First-principles data

AlAu$_{3}$ in Pm$\bar{3}$m
functional: DFT (PBEsol)
lowest optical phonon at the zone centre (negative if imaginary): 47.56 cm⁻¹

Ca3Ni2Zn2As4 in P-3m1
functional: r2SCAN meta-GGA
log moment slope with log volume: 0.19
hydrostatic bulk modulus: 72.1 GPa

KAsSe$_{3}$ in Immm
functional: DFT (PBEsol)
formation energy: -0.35 eV/atom

non-crystalline Mo$_{0.31}$W$_{0.19}$Si$_{0.1}$B$_{0.4}$
functional: r2SCAN meta-GGA
remark: a learned potential made the glass; this method failed its lab check
total thermal conductivity at 300 K: 4.63 W/(m K)
electronic thermal conductivity at 300 K: 4.11 W/(m K)
vibrational thermal conductivity at 300 K: 0.52 W/(m K)

AgCu2F6 in C2/m
functional: the RPA on the spins' coupling (on r2SCAN+U's orbitals)
lead of parallel spins by the RPA: -13 meV per magnetic atom

NbRuSn in F-43m
functional: isotropic Eliashberg theory in r2SCAN
superconducting temperature by isotropic Eliashberg theory: 17.1 K

Ni$_{2}$ZnGa$_{4}$ in R$\bar{3}$m
functional: r2SCAN meta-GGA
states at the Fermi level: 0.40 per eV per atom

Ti2Co2RhIrSi2 in P-4m2
functional: r2SCAN meta-GGA
interband ε2 (0.5 eV): 0.01
interband ε2 (0.75 eV): 0.16
interband ε2 (1 eV): 1.3
interband ε2 (1.25 eV): 11
interband ε2 (1.5 eV): 21
interband ε2 (2 eV): 15